DFT results

| Compound | Symmetry | Method | Result |
|---|---|---|---|
| EuCo$_{2}$Al$_{9}$ intermetallic | P6/mmm, #191 | DFT (r2SCAN) | cell volume (12 atoms) 205.4 Å³ |
| V$_{3}$Rh$_{2}$Ir intermetallic | Cmmm, #65 | DFT (r2SCAN) | cell volume 326.9 Å³; number of formula units Z 4 |
| AlRuO3 | C2/m | DFT (r2SCAN) | cell volume (20 atoms) 210.6 Å³ |
| HfSiC2 | R3m | DFT-PBE | cell volume (hexagonal axes, 12 atoms) 159.2 Å³ |
| CoIr intermetallic | I4$_{1}$/amd, #141 | DFT (r2SCAN) | cell volume (Z = 4) 101.0 Å³ |
| Pb₄SSeTe₂ | #5 | PET-OMAD-S (machine-learned potential) | cell volume 975.1 Å³; number of atoms in the cell 32; volume per atom 30.47 Å³ |
| Ag$_{5}$Al$_{4}$ intermetallic | P$\bar{1}$, #2 | DFT (r2SCAN) | cell volume (Z = 1) 147.7 Å³ |
| YSc$_{3}$S$_{4}$ (yttrium scandium sulfide) | Cmmm, #65 | DFT (r2SCAN) | cell volume (Z = 2) 297.0 Å³; volume per atom 18.56 Å³ |